DFT results

HfIr3Al2 [P4/mmm] was studied in r²SCAN, where its average Hf Bader charge equals 1.73 e, its average Ir Bader charge equals -2.08 e and its average Al Bader charge equals 2.25 e. Within r²SCAN, Sr2Pd3Cu [R-3m] is found to have an E_f of -0.5 eV/atom.